{"compound": "P4Ti", "space_group": "No. 12", "method": "r²SCAN", "average nearest-neighbor distance at the 6-coordinate Ti site [Å]": 2.474}